First-principles data

| crystal | space group | theory | remark | result |
|---|---|---|---|---|
| TiGeO4 | No. 119 | GGA-PBEsol | - | cell volume V (Z = 2) 132.4 Å³ |
| calcium yttrium telluride (CaY2Te4) | No. 10 | PET-OMat-S (machine-learned potential) | - | cell volume V 245.3 Å³; number of atoms in the cell 7; volume per atom 35.05 Å³ |
| Sr2PbO4-type Cd2SnO4 | - | PET-OMat-S (machine-learned potential) | - | cell volume V (14 atoms) 186.4 Å³; volume per atom 13.31 Å³ |
| intermetallic Ni4Au5 | No. 139 | SevenNet-0 (machine-learned potential) | doubtful: it relaxed to a cell whose proportions differ from the given one's by over 8% | cell volume V (18 atoms) 269.0 Å³ |
| intermetallic Ca2Li3 | No. 164 | PET-MAD-S 1.6 (machine-learned potential) | - | cell volume V (Z = 1) 154.1 Å³ |
| potassium zirconium molybdenum oxide (K2ZrMoO6) | No. 225 | r²SCAN | - | cell volume V (40 atoms) 522.0 Å³ |
| intermetallic HfPdPt | No. 107 | r²SCAN | - | cell volume V (6 atoms) 102.0 Å³ |
| AgIn3As2Te2 | No. 115 | HSE | - | cell volume V 249.5 Å³; number of atoms in the cell 8 |
| intermetallic MgAu2Ga | No. 225 | GGA-PBEsol | - | cell volume V (16 atoms) 269.2 Å³ |
| GeSSe | No. 9 | LDA | - | cell volume V (12 atoms) 283.1 Å³ |
| GaAl4B3As8 | No. 8 | GGA-PBEsol | - | cell volume V (Z = 2) 615.8 Å³ |
| calcium hafnium oxide (CaHfO3) | No. 148 | SevenNet-l3i5+D3(BJ) (machine-learned potential) | - | cell volume V (hexagonal axes) 405.1 Å³; number of formula units Z 6 |
| intermetallic Mg3Ru2In5 | No. 8 | r²SCAN | - | cell volume V 471.8 Å³; number of formula units Z 2 |
| TlLi3H8N4 | No. 82 | PET-MAD-S 1.6 (machine-learned potential) | - | cell volume V 345.1 Å³; number of formula units Z 2; volume per atom 10.79 Å³ |
| ZrSnS2Se2 | Pm | PBE+D3(BJ) | - | cell volume V (Z = 1) 142.4 Å³ |
| titanium tantalum cobalt silicide (Ti3TaCo4Si4) | No. 25 | GGA-PBEsol | - | cell volume V (Z = 1) 152.5 Å³; volume per atom 12.70 Å³ |
| cubic NiO | - | MACE-MPA-0 (machine-learned potential) | not the ground state | cell volume V (Z = 4) 76.72 Å³ |
| Ag5Pt | Pmmm | MACE-MPA-0 (machine-learned potential) | - | cell volume V 104.7 Å³; number of formula units Z 1 |
| Li2PbGeCl6 | No. 146 | r2SCAN+rVV10 | - | cell volume V (hexagonal axes, 30 atoms) 708.9 Å³ |
| thallium cadmium rhodium fluoride (TlCdRhF6) | No. 149 | r²SCAN | - | cell volume V (Z = 1) 162.4 Å³; volume per atom 18.05 Å³ |
| SrCoO2F | No. 11 | r2SCAN+U | - | cell volume V 289.2 Å³; number of formula units Z 4; volume per atom 14.46 Å³ |
| MnSiO3 clinopyroxene | - | rev-vdW-DF2 | - | cell volume V (40 atoms) 466.8 Å³ |
| rubidium tin zinc telluride (Rb2SnZn2Te4) | No. 12 | r²SCAN | - | cell volume V (18 atoms) 621.7 Å³; volume per atom 34.54 Å³ |
| Pd3Te8 | R-3 | PET-OMAD-S (machine-learned potential) | - | cell volume V (hexagonal axes) 813.7 Å³; number of atoms in the cell 33 |
| V5Mo3 | P4/mmm | HSEsol+SOC | - | cell volume V 107.9 Å³; number of formula units Z 1 |
| intermetallic BaMgIn3 | No. 119 | PET-OMat-S (machine-learned potential) | - | cell volume V 303.1 Å³; number of atoms in the cell 10; volume per atom 30.31 Å³ |
| PbZrSe3 | P4mm | MACE-MPA-0 (machine-learned potential) | - | cell volume V 159.0 Å³; number of formula units Z 1 |
| α-Cs3Sb2Cl9 | P321 | PBE+D3 | - | cell volume V 465.8 Å³; number of atoms in the cell 14 |
| Pb2ZnSSe2 | No. 44 | HSEsol+SOC | - | cell volume V (Z = 2) 286.7 Å³ |
| lithium cadmium tin sulfide (Li2CdSnS4) | No. 121 | r2SCAN+rVV10 | - | cell volume V 357.0 Å³; number of formula units Z 2 |
| TiICl2 | No. 12 | r2SCAN+U+rVV10 | - | cell volume V 456.0 Å³; number of formula units Z 4; volume per atom 28.50 Å³ |
| Ba2SeH2 | No. 164 | PET-OMat-S (machine-learned potential) | - | cell volume V 139.1 Å³; number of formula units Z 1 |